First-principles data

r²SCAN run on LiNH2SO3 [Pca2_1] finished: upper limit of the energy barrier to polarisation reversal = 284 meV per atom, upper bound on the polar well depth = 4.7 meV per atom, excess energy of the non-polar reference phase over the polar crystal = 4.7 meV per atom
r²SCAN run on BaB4O7 [Pmn2_1] finished: upper limit of the energy barrier to polarisation reversal = 127 meV per atom, upper bound on the polar well depth = 71.3 meV per atom, upper bound on the theoretical polarization switching field = 395 MV/cm, excess energy of the non-polar reference phase over the polar crystal = 107 meV per atom
r2SCAN+U run on MnTiV2O6 [P1] finished: upper limit of the energy barrier to polarisation reversal = 280 meV per atom
r²SCAN run on Ti2Sn3O10 [Cmm2] finished: upper limit of the energy barrier to polarisation reversal = 413 meV per atom, excess energy of the non-polar reference phase over the polar crystal = 340 meV per atom
r²SCAN run on K6MgO4 [P6_3mc] finished: upper limit of the energy barrier to polarisation reversal = 114 meV per atom, upper bound on the polar well depth = 114 meV per atom, upper bound on the theoretical polarization switching field = 320 MV/cm, excess energy of the non-polar reference phase over the polar crystal = 114 meV per atom
r2SCAN+rVV10 run on GeNTe [Cm] finished: upper limit of the energy barrier to polarisation reversal = 194 meV per atom, upper bound on the polar well depth = 1.1 meV per atom, upper bound on the theoretical polarization switching field = 103 MV/cm, excess energy of the non-polar reference phase over the polar crystal = 1.1 meV per atom